Calculated properties

* CdAs2O6 in P-31m: r2SCANh unit cell volume 98.64 Å³, number of formula units Z 1, volume per atom 10.96 Å³
* cubic RbVBr6 in F-43m, no. 216: DFT (PBEsol) volume of the conventional unit cell 1056 Å³, number of atoms in the cell 32
* cubic ScMgGa in F-43m, no. 216: DFT (r2SCAN) conventional cell volume (Z = 4) 268.0 Å³, volume per atom 22.33 Å³
* hexagonal Y3Mg3CuAuZn in P-6, no. 174: DFT (r2SCAN) unit cell volume 200.1 Å³, number of atoms in the cell 9
* rhombohedral LiN3 in R-3m, no. 166: DFT (PBEsol) conventional cell volume (hexagonal axes, Z = 3) 130.8 Å³
* CsGeCl3 in Ama2: HSEsol conventional cell volume (20 atoms) 688.4 Å³
* TlMgCl3 in Pm-3m: DFT (PBEsol) cell volume (5 atoms) 120.1 Å³
* rhombohedral YGa3N4 in R3m, no. 160: r2SCAN+D3(BJ)-ATM unit cell volume (hexagonal axes) 308.3 Å³, number of atoms in the cell 24, volume per atom 12.84 Å³
* monoclinic AsP5 in Cm, no. 8: r2SCAN+rVV10 unit-cell volume 248.6 Å³, number of atoms in the cell 12
* spinel LiV2O4: r2SCAN+U unit-cell volume (56 atoms) 558.9 Å³
* Ga2SnBi in P21/m: r2SCAN+rVV10 cell volume 199.2 Å³, number of atoms in the cell 8, volume per atom 24.90 Å³
* tetragonal CdGa2SnN4 in I-4, no. 82: DFT (r2SCAN) volume of the unit cell (Z = 2) 212.3 Å³